DFT results

Q: What does DFT-r2SCAN give for Y4MgAgZn2 (space group R-3m, no. 166)?
A: The bulk modulus is 60 GPa.

Task: estimate the r2SCAN + SOC result for BaSi7P10 (space group P1) (remark: The undoped crystal's own electrons and holes change the coefficient by 10 μV/K or more up to 10¹⁸ per cm³ at 900 K, and the second set's often at heavier doping and lower temperature too. Those values hang on the gap, and on giving electrons and holes the same relaxation time. r2SCAN usually makes a gap too narrow. HSE06 gives these bands a gap of 1.38 eV).
Answer: undoped Seebeck coefficient (best conducting, 600 K) -563 μV/K, undoped Seebeck coefficient (best conducting, 900 K) -450 μV/K, undoped Seebeck coefficient (second, 600 K) -744 μV/K, undoped Seebeck coefficient (second, 900 K) -510 μV/K, undoped Seebeck coefficient (third, 600 K) -433 μV/K and undoped Seebeck coefficient (third, 900 K) -456 μV/K

Task: estimate the r2SCAN+rVV10 result for CrSI (space group Pmmn, no. 59).
Answer: nearest neighbours (Cr–S) 2.40 Å and nearest neighbours (Cr–I) 2.71 Å

Task: estimate the r2SCAN+rVV10 result for P63mc CdSe(11-20) on I-42d CuGaSe2(101).
Answer: work of separation 0.471 J/m², shortest distance across 2.49 Å and interface dipole -0.168 eV

Q: What does N12 give for Sn3Pb3S2Te4 (space group Pm) (remark: doubtful: the gap is so narrow that the bands may be crossed or inverted)?
A: The computed band gap is 0.11 eV.

Task: estimate the DFT-r2SCAN result for a vanadium atom occupying a Ta lattice site in TaO2 (space group I4_1/a, no. 88) (substituted fraction x = 1/8).
Answer: substitution energy -0.51 eV

Q: What does DFT-r2SCAN give for HfMoAl6 (space group P4/mmm, no. 123)?
A: The mean Bader basin volume (Hf) is 16.6 Å³, the mean Bader basin volume (Mo) is 26.2 Å³ and the mean Bader basin volume (Al) is 14.0 Å³.

Q: What does r2SCAN+rVV10 shifted to the HSE06 gap give for RbInCl2F2 (space group P4/mmm)?
A: The refractive index at 589 nm (across c) is 1.57 and the refractive index at 589 nm (along c) is 1.68.